Simulation summary

1. Fe-Ru-Al compound FeRu₅Al₆ in Immm, #71: DFT (r2SCAN) electronic density of states at the Fermi level N(EF) 0.29 per eV per atom
2. LaPd2GaSi in P4/nmm: DFT (r2SCAN) electronic density of states at the Fermi level N(EF) 0.66 per eV per atom
3. lanthanum hafnium platinum silicide (La₂HfPt₄Si₃) in P-4m2, #115: DFT (r2SCAN) electronic density of states at the Fermi level N(EF) 0.55 per eV per atom
4. Mn-Ni-Ir compound MnNi₂Ir in I-4m2, #119: DFT (r2SCAN) electronic density of states at the Fermi level N(EF) 0.72 per eV per atom
5. zirconium iron nitride (Zr₃FeN) in Cmcm, #63: DFT (r2SCAN) electronic density of states at the Fermi level N(EF) 0.68 per eV per atom
6. CsBaHg4 in P6/mmm: DFT (r2SCAN) electronic density of states at the Fermi level N(EF) 0.63 per eV per atom
7. La5Pd2Ge in I4/mcm: DFT (r2SCAN) electronic density of states at the Fermi level N(EF) 0.82 per eV per atom
8. Ni-Ru-Pt compound Ni₆RuPt in P4/mmm, #123: DFT (r2SCAN) electronic density of states at the Fermi level N(EF) 1.04 per eV per atom
9. Mo-Pd compound MoPd in Pmma, #51: DFT (r2SCAN) electronic density of states at the Fermi level N(EF) 0.75 per eV per atom
10. Sr₈AsN₄ in C2/m, #12: r²SCAN+rVV10 electronic density of states at the Fermi level N(EF) 0.13 per eV per atom
11. Sc-Hf-Al compound ScHfAl₆ in P4/mmm, #123: DFT (r2SCAN) electronic density of states at the Fermi level N(EF) 0.28 per eV per atom
12. Sr-Cu-Ga compound Sr₃Cu₂Ga₇ in R-3m, #166: DFT (r2SCAN) electronic density of states at the Fermi level N(EF) 0.37 per eV per atom